DFT results

DFT (PBEsol) run on Fe3Al (Fm-3m) finished: total spin moment = 5.79 μB/formula unit